DFT results

At the r²SCAN+U level, CaU₂O₆ (Immm, no. 71) shows a valence-band separation E_v1 − E_v2 within the VBM spin channel of 0.00 eV.
According to r²SCAN+U, Cr4OF11 (P-1) has a valence-band separation E_v1 − E_v2 within the VBM spin channel of 0.01 eV and an energy distance to the opposite-spin VBM of 2.03 eV.
At the r²SCAN+U level, MgFe₂(PO₄)₂ (C2/c, no. 15) shows a valence-band separation E_v1 − E_v2 within the VBM spin channel of 0.00 eV and an energy distance to the opposite-spin VBM of 0.20 eV.
At the r²SCAN+U level, Bi₆FeNb₃O₁₈ (P1, no. 1) shows a valence-band separation E_v1 − E_v2 within the VBM spin channel of 0.04 eV.